DFT results

We ran r2SCAN on NbRhIn (space group Immm) and found that its hull distance is 58 meV per atom, its cohesive energy (E_coh) is 5.11 eV atom⁻¹, its electronic DOS g(E_F) is 0.39 per eV per atom, its γ_band is 2.79 mJ/(mol K²) and its ρ_calc is 10.03 g/cm3.
We ran r2SCAN+rVV10 on Y5CuBi3 (space group P-62m) and found that its hull distance is 38 meV per atom, its cohesive energy (E_coh) is 4.51 eV atom⁻¹, its electronic DOS g(E_F) is 0.71 per eV per atom, its γ_band is 15.12 mJ/(mol K²), its ρ_calc is 7.92 g/cm3 and its formation energy per atom including spin-orbit coupling is -0.763 eV atom⁻¹.
We ran r2SCAN on ZrNb3B4 (space group Pmm2) and found that its hull distance is 27 meV per atom, its cohesive energy (E_coh) is 7.04 eV atom⁻¹, its electronic DOS g(E_F) is 0.24 per eV per atom, its γ_band is 4.56 mJ/(mol K²) and its ρ_calc is 7.20 g/cm3.
When YCuSb2 (space group P4/nmm) is calculated with r2SCAN, the constant-volume heat capacity at 50 K is 44.8 J/(mol K), the constant-volume heat capacity at 100 K is 78.4 J/(mol K), the constant-volume heat capacity at 200 K is 93.6 J/(mol K), the constant-volume heat capacity at 298 K is 96.8 J/(mol K), the constant-volume heat capacity at 600 K is 99.2 J/(mol K) and the constant-volume heat capacity at 1000 K is 99.6 J/(mol K).
When NaLiBa2Nb4O12 (space group I4/mmm) is calculated with PBEsol+DMFT, the coefficient of the T-linear term in the electronic heat capacity is 12.18 mJ/(mol K²).
We ran r2SCAN on Ca3RhN3 (space group Cmcm) and found that its hull distance is 11 meV per atom, its cohesive energy (E_coh) is 4.51 eV atom⁻¹, its electronic DOS g(E_F) is 0.39 per eV per atom, its γ_band is 6.44 mJ/(mol K²) and its ρ_calc is 4.05 g/cm3.
When Nb7Co6 (space group R-3m) is calculated with r2SCAN, the hull distance is 41 meV per atom, the cohesive energy (E_coh) is 5.72 eV atom⁻¹, the electronic DOS g(E_F) is 0.94 per eV per atom, the γ_band is 28.7 mJ/(mol K²) and the ρ_calc is 8.92 g/cm3.
When LaCu6 (phase not stated) is measured, the Sommerfeld coefficient is 7.7 mJ/(mol K²). When orthorhombic LaCu6 is calculated with r2SCAN, the hull distance is 12 meV per atom, the cohesive energy (E_coh) is 4.01 eV atom⁻¹, the electronic DOS g(E_F) is 0.43 per eV per atom, the γ_band is 7.07 mJ/(mol K²) and the ρ_calc is 8.29 g/cm3.